Computed values

CrB-type HfAl (Cmcm) by PET-OMAD-S (machine-learned potential) => unit cell volume 148.4 Å³, number of atoms in the cell 8